Simulation summary

ScCrFeSi2 in I-4m2, double counting: fixed, kelvin: 600 by PBEsol+DMFT at 600 K with a fixed double counting, paramagnetic => Eg (DMFT, paramagnetic) 0.0 eV, DMFT persistent local moment 1.9 μ_B, DMFT local moment μ_loc (instantaneous) 2.68 μ_B